When TaNi (Pm-3m) is calculated with HSE06 hybrid DFT (remark: doubtful: a missing or small moment may come from starting with too little spin, or none), the formation energy is 0.02 eV per atom.
When Sc4CoTe (P21/m, No. 11) is calculated with r2SCAN meta-GGA, the plasma frequency is 1.23 eV, the rms Fermi velocity is 1.55 ×10⁵ m/s, the resistivity times mean free path is 53.0 ×10⁻¹⁶ Ω m², the lowest plasma frequency is 1.13 eV, the highest plasma frequency is 1.32 eV and the resistivity times mean free path along best axis is 45.9 ×10⁻¹⁶ Ω m².
We ran r2SCAN+U and HSE06 on maricite NaFePO4 and found that its highest polar longitudinal frequency is 1150 cm-1.
We ran r2SCAN meta-GGA on Tl2Mo7O22 (C2/c) and found that its distance to the next valence band is 0.00 eV.
When ZnPbP2 (I-42d, No. 122) (under biaxial strain of +2% in the (001) plane) is calculated with GGA-PBEsol, the lowest optical phonon at the zone centre (negative if imaginary) is 60.36 cm⁻¹.
We ran r2SCAN+rVV10 on K2Cr2SiSe6 (C2/m, No. 12) and found that its volume is 24.3 Å³ per atom.
When the a-Zr0.7Y0.3O1.85/GaN heterojunction is calculated with r2SCAN with hybrid band edges (remark: a learned potential made the glass; this method failed a lab check: barrier for electrons), the electron barrier is 1.573 eV.
We ran HSE06 + SOC on GeSe2 (Ibam, No. 72) and found that its undoped conductivity over relaxation time (900 K) is 0.00012 ×10¹⁸ per Ω m s.